## potassium hexafluoroantimonate (space group Ia3̄, no. 206)
r²SCAN results
unit cell volume: 1047 Å³
number of atoms in the cell: 64
volume per atom: 16.36 Å³

## GaNi₄Ge₃ (space group P2₁/m, no. 11)
r²SCAN results
unit cell volume: 211.7 Å³
number of formula units Z: 2

## Gd15Bi16ScO48 (space group R3)
r²SCAN results
unit-cell volume (hexagonal axes, Z = 3): 3775 Å³
volume per atom: 15.73 Å³

## Sc₈P₃OS₄ (space group R3̄m, no. 166)
r²SCAN results
unit cell volume (hexagonal axes): 831.8 Å³
number of atoms in the cell: 48

## La₂GeBr₂ (space group R3̄m, no. 166)
rev-vdW-DF2 results
volume of the unit cell (hexagonal axes): 497.8 Å³
number of atoms in the cell: 15
volume per atom: 33.19 Å³

## BaAg2Te2 (space group I4/mmm)
DFT-LDA results
conventional cell volume (Z = 2): 268.8 Å³
volume per atom: 26.88 Å³

## TaSrP₂Br (space group Ima2, no. 46)
GGA-PBEsol results
unit cell volume (20 atoms): 485.1 Å³

## Pd₂Pt₄Ge₃ (space group Amm2, no. 38)
GGA-PBE results
volume of the unit cell (Z = 2): 281.1 Å³

## ZrNiTe₂ (space group Cmce, no. 64)
r²SCAN+rVV10 results
volume of the unit cell (Z = 8): 791.0 Å³
volume per atom: 24.72 Å³

## GaSi₂ (space group C2/c, no. 15)
r²SCAN results
conventional cell volume (Z = 48): 2900 Å³

## AlNi₂Y (space group P6₃/mmc, no. 194)
HSEsol results
unit cell volume (8 atoms): 127.6 Å³

## NbInCa₂O₆ (space group P2₁/c, no. 14)
revPBE results
unit cell volume (20 atoms): 261.8 Å³
volume per atom: 13.09 Å³